DFT results

cubic lead(II) titanate
functional: DFT-PBE
unit-cell volume: 62.51 Å³
number of formula units Z: 1

tetragonal Ni$_{2}$PtSi (I4/mcm)
functional: DFT-PBE
unit-cell volume: 197.0 Å³
number of formula units Z: 4

antiperovskite Sc3InN (Pm-3m)
functional: DFT (LDA)
unit-cell volume (Z = 1): 83.35 Å³

rhombohedral InIrF$_{6}$ (R$\bar{3}$)
functional: mBEEF
unit-cell volume (hexagonal axes, Z = 3): 327.8 Å³

monoclinic Mg$_{6}$Se$_{4}$TeS (Cm)
functional: DFT-PBEsol
unit-cell volume (24 atoms): 638.0 Å³
volume per atom: 26.58 Å³

triclinic C$_{14}$H$_{12}$O$_{8}$S$_{4}$ (P$\bar{1}$)
functional: rVV10
unit-cell volume (38 atoms): 418.4 Å³

tetragonal Ca$_{2}$Pt$_{7}$AlP$_{3}$ (I$\bar{4}$m2)
functional: DFT-r2SCAN
unit-cell volume (Z = 2): 433.7 Å³
volume per atom: 16.68 Å³

tetragonal ZnInAlSe$_{4}$ (I$\bar{4}$)
functional: r2SCAN+rVV10
unit-cell volume (Z = 2): 356.6 Å³